TlGaMgSe<sub>2</sub>Te<sub>2</sub> (C2)
functional: DFT-PBEsol
unit cell volume: 417.4 Å³
number of atoms in the cell: 14
volume per atom: 29.82 Å³

Li<sub>2</sub>GeSe<sub>3</sub> (Pmmn)
functional: DFT-r2SCAN
volume of the unit cell (Z = 2): 304.8 Å³

dinickel silicide (Fm-3m)
functional: MACE-MPA-0 (machine-learned potential)
volume of the conventional unit cell (12 atoms): 151.5 Å³
volume per atom: 12.63 Å³

Sr<sub>2</sub>CuIrO<sub>6</sub> (strontium copper iridium oxide) (I4/m)
functional: DFT-r2SCAN
unit cell volume: 245.2 Å³
number of atoms in the cell: 20

Ga<sub>2</sub>BaGe<sub>2</sub>O<sub>8</sub> (P2<sub>1</sub>/c)
functional: HSEsol
conventional cell volume (Z = 4): 803.4 Å³

Ru-Rh-In compound RuRh<sub>2</sub>In<sub>3</sub> (P4/mmm)
functional: DFT-HSE06
unit-cell volume: 97.76 Å³
number of formula units Z: 1

Ca<sub>5</sub>Sn<sub>2</sub>As<sub>6</sub> (calcium tin arsenide) (Pbam)
functional: r2SCAN+rVV10
conventional cell volume (Z = 2): 660.9 Å³
volume per atom: 25.42 Å³

MoCu<sub>3</sub>Se<sub>4</sub> (molybdenum copper selenide) (P-43m)
functional: DFT-PBEsol
conventional cell volume (Z = 1): 167.7 Å³